Computed values

YOF in Pnma, No. 62, electrons as charge carriers | HSE06 + spin-orbit coupling | Seebeck coefficient at 600 K and a carrier concentration of 1e+18 cm⁻³: -513 uV/K | Seebeck coefficient at 600 K and a carrier concentration of 1e+19 cm⁻³: -318 uV/K | Seebeck coefficient at 600 K and a carrier concentration of 1e+20 cm⁻³: -149 uV/K | Seebeck coefficient at 600 K and a carrier concentration of 1e+21 cm⁻³: -104 uV/K
tetragonal Fe2B(101) on a hexagonal Pt2Ge(10-10) substrate | r2SCAN+rVV10 | work of separation per unit area: 3.62 J/m2 | minimum atom–atom distance between film and substrate: 2.20 angstrom | work function of Fe2B minus that of Pt2Ge: -0.86 eV